DFT results

We ran r2SCAN+rVV10 on RbEuS₂ (R3̄m, rhombohedral) and found that its mean Bader effective charge QB of Rb is 0.80 e, its mean Bader effective charge QB of Eu is 1.77 e and its mean Bader effective charge QB of S is -1.28 e.
When YSc4In5 (P4/mmm) is calculated with r2SCAN meta-GGA, the largest on-site spin moment (sphere-integrated) is 0.36 μ_B.
When Fe₇Pd (I4/mmm, tetragonal) is calculated with EAM (force field), the bulk modulus B0 is 177 GPa.
When cotunnite-type calcium fluoride is calculated with DFT-LDA, the hole conductivity effective mass (directional harmonic mean) is 2.041 m₀, the arithmetic mean of the Voigt and Reuss shear moduli is 42.90 GPa, the Hill-averaged Young's modulus is 113.1 GPa, the Poisson's ratio (Hill) is 0.318, the speed of sound (longitudinal, polycrystalline) is 6.550 km s⁻¹ and the transverse elastic wave velocity in the polycrystal is 3.384 km s⁻¹. As measured, CaF2 (Fm-3m) has a Young's modulus of 103 GPa and a longitudinal speed of sound of 6800 m/s. As measured, CaF2 (cubic, Fm-3m) has a Poisson's ratio of 0.29 (polycrystal, 293 K). As measured, CaF2 (fluorite, Fm-3m) has a shear modulus of 42.4 GPa (298 K, Voigt-Reuss-Hill average) and a transverse speed of sound of 3.659 km/s (298 K, Hill average of single-crystal constants, pulse ultrasonic).
We ran r2SCAN meta-GGA on Zr₃NbC₂N₂ (R3̄m, rhombohedral) and found that its nitrogen electric field gradient (Vzz) is -0.20 ×10²¹ V/m², its electric field gradient asymmetry η at the nitrogen nucleus is 0.00, its N NQCC (absolute value) is 0.101 MHz and its frequency of the uppermost N NQR line is 0.076 MHz.
We ran r2SCAN+rVV10 on ordered Tl₂Te₀.₅S₀.₅ (C2/c, monoclinic) and found that its tellurium electric field gradient (Vzz) is -13.6 ×10²¹ V/m², its electric field gradient asymmetry η at the tellurium nucleus is 0.27, its sulfur electric field gradient (Vzz) is -0.62 ×10²¹ V/m², its electric field gradient asymmetry η at the sulfur nucleus is 0.57, its S NQCC (absolute value) is 1.04 MHz and its frequency of the uppermost S NQR line is 0.546 MHz.
We ran rSCAN on Hf₄C₃O (Cmmm, orthorhombic) and found that its calculated energy band gap is 0.00 eV.
When a film of hexagonal Ti₃Al(0001) on tetragonal Ba₂ZrS₄(001) is calculated with r2SCAN+rVV10 (remark: this method failed a lab check: work of separation), the W_sep is 1.78 J/m².
When diiron arsenide (Fe₂As) (P4/nmm, tetragonal) is calculated with r2SCAN meta-GGA, the vibrational Helmholtz free energy at 50 K is 32 meV per atom, the vibrational Helmholtz free energy at 100 K is 28 meV per atom, the vibrational Helmholtz free energy at 200 K is 10 meV per atom, the vibrational Helmholtz free energy at 298 K is -18 meV per atom, the vibrational Helmholtz free energy at 600 K is -149 meV per atom and the vibrational Helmholtz free energy at 1000 K is -381 meV per atom.
When FeAlTiTe4 (P3m1) is calculated with r2SCAN meta-GGA, the D_calc is 5.07 g/cc, the signed distance to the hull of all other phases (positive above) is 133 meV per atom, the cohesion energy is 3.59 eV atom⁻¹ and the D(EF) is 0.36 per eV per atom.
When NaAgMn2Cl6 (R3) is calculated with r2SCAN+U, the NV (300 K) is 2.3e+20 per cm³, the valence-band separation Ev1 − Ev2 within the VBM spin channel is 0.00 eV and the separation of the valence-band edges of the two spin channels is 0.04 eV.
When RhSi (Pnma) is calculated with r2SCAN+SOC (remark: The undoped crystal's own electrons and holes change the coefficient by 10 μV/K or more up to 10²¹ per cm³ at 300 K, up to 10²¹ at 600 K and up to 10²¹ at 900 K, and the second set's often at heavier doping and lower temperature too. Those values, of which some even have their sign reversed, hang on the overlap, and on giving electrons and holes the same relaxation time. HSE06 gives these bands no gap), the S (undoped, τ ∝ 1/DOS, 300 K) is -11 μV K⁻¹, the S (undoped, τ ∝ 1/DOS, 600 K) is -24 μV K⁻¹ and the S (undoped, τ ∝ 1/DOS, 900 K) is -36 μV K⁻¹.